First-principles data

compound & symmetry & system & method & remark & result \\
\hline
Mn$_{3}$Sn$_{2}$ & Pnma & - & DFT-r2SCAN & doubtful & volume 19 Å3/atom \\
Y$_{6}$P$_{3}$Se$_{2}$S & C2/m & - & DFT-r2SCAN & - & optical dielectric constant (real part, 633 nm) 1.6; imaginary part of the dielectric function at 633 nm 1.3 \\
NbRh$_{2}$ & Cmmm & - & DFT-HSE06 & - & wavenumber of the lowest-lying optical phonon at the Brillouin zone centre (negative if imaginary) 88.24 1/cm \\
Ag$_{3}$NbTe$_{2}$Se$_{2}$ & Cmm2 & - & r2SCAN and r2SCAN+rVV10 & - & refractive index for light polarized along the a axis 2.567; refractive index for light polarized along the b axis 2.528; refractive index n$_{c}$ (E ∥ c) 2.491 \\
CsCl-type IrGa & Pm-3m & - & DFT-r2SCAN & - & shear elastic modulus 69.1 GPa; elastic modulus (E) 190 GPa; negative ratio of transverse to axial strain 0.37; density 15.7 g/cm3; bulk modulus B 246 GPa; elastic anisotropy index Aᵁ 0.00 \\
ordered Mg$_{0.25}$Zn$_{0.75}$S & P-4m2 & - & DFT-PBEsol & - & wavenumber of the lowest-lying optical phonon at the Brillouin zone centre (negative if imaginary) 69.92 1/cm; relative permittivity ε$_{r}$ (electronic contribution, averaged over directions) 5.542; directionally averaged long-wavelength refractive index 2.354; birefringence Δn (n$_{e}$ − n$_{o}$) -0.030 \\
half-Heusler NbRhSn & - & -0.75% axial strain in the [111] direction & PBEsol on HSE06 bands with spin–orbit coupling & - & directionally averaged electron mobility at 300 K 709.0 cm2/V·s; electron mobility along the stress direction at 300 K 691.9 cm2/V·s; average μ$_{e}$ perpendicular to the stress direction at T = 300 K 717.5 cm2/V·s \\
γ-AgI & - & - & r2SCAN+rVV10 and r2SCAN & - & electron–LO-phonon coupling constant α$_{e}$ 0.731; conduction-band polaron binding energy 11 meV; m*$_{pol}$ (electron) 0.22 m₀; dimensionless Fröhlich hole–phonon coupling constant 1.45; h⁺ polaron binding energy 22 meV; hole polaron effective mass 1.1 m₀ \\
(001)-oriented BaMgSi surface & P4/nmm & outermost layer Ba, subsurface Si & DFT-r2SCAN & - & tensile surface stress τ averaged over in-plane directions 0.8 N/m \\
Fr$_{2}$KYbF$_{6}$ & Fm-3m & - & DFT-r2SCAN & - & electron effective mass for density of states calculations 23 m₀; effective density of states for electrons at T = 300 K 2.8e+21 cm⁻³; energy of the next same-spin conduction band above the lowest conduction band 3.73 eV; opposite-spin CB edge relative to the overall CB minimum 3.74 eV; effective hole mass for density of states calculations 41 m₀; valence-band effective DOS at 300 K 6.6e+21 cm⁻³ \\
lanarkite-type Pb$_{2}$O(SeO$_{4}$) & - & - & r2SCAN shifted to the HSE06 gap & - & refractive index n at 46° from [100] (λ = 589 nm) 2.04; n (E ∥ b, λ = 589 nm) 2.06; principal index of refraction at λ = 589 nm with vibration direction 21° from c 2.12 \\
Ag$_{4}$Sn$_{3}$Se$_{8}$ & R-3m & - & r2SCAN+rVV10 & - & N(E$_{F}$) with SOC 0.21 per eV per atom \\
Ca$_{3}$In$_{2}$Ga & P-3m1 & - & DFT-r2SCAN & - & L* value 82; CIELAB a* 9; CIE b* 5; CIE 1976 a,b chroma 11 \\
Sc$_{5}$Cu$_{2}$Al$_{4}$ & Pbam & - & DFT-r2SCAN & - & Sc 3d electron count per atom (filled states) 1.9; barycentre of the filled part of the Sc 3d band referenced to the Fermi energy -1.79 eV; Cu 3d electron count per atom (filled states) 9.6; barycentre of the filled part of the Cu 3d band referenced to the Fermi energy -3.75 eV; Al 3p electron count per atom (filled states) 2.6; barycentre of the filled part of the Al 3p band referenced to the Fermi energy -2.43 eV \\
Y4ZrAs5 & I4/m & - & DFT-r2SCAN & - & stiffness coefficient c$_{16}$ 21.1 GPa \\
SrZr4(AsO4)6 & R-3 & at 300 K & DFT-r2SCAN & - & C$_{V}$ 1.88 MJ/(m³ K) \\